DFT results

compound  symmetry  theory  result
Y2Ta2GeSi  P4mm  r2SCAN meta-GGA  unit cell volume 125.3 Å³; number of atoms in the cell 6; volume per atom 20.88 Å³
AgIn5S4Se4  P-42m  r2SCAN+D3(BJ)-ATM  cell volume 378.0 Å³; number of atoms in the cell 14; volume per atom 27.00 Å³
Sn3SiS4Te4  P1  r2SCAN+D3(BJ)  unit cell volume 387.7 Å³; number of formula units Z 1
Cu2FeGaRh2O7  R3m  r2SCAN+U  volume of the unit cell (hexagonal axes, 39 atoms) 442.6 Å³